BaP2TeO8 (space group R32) by r²SCAN => distance to the next valence band 0.50 eV
Li2CaCdCl6 (space group R3) by r²SCAN => distance to the next valence band 0.00 eV
Rb2ScIO6 (space group R-3m) by r²SCAN => distance to the next valence band 0.42 eV
SrPtGeO5 (space group C2/c) by r²SCAN => distance to the next valence band 1.21 eV